1. La6AgIn5 (Cmmm): r2SCAN meta-GGA reflectance dip wavelength 400 nm, reflectance R(λ_dip) 49 %